First-principles data

r²SCAN+rVV10 predicts that AuGeSb2 (I-42d) has a DOS at EF of 0.42 per eV per atom.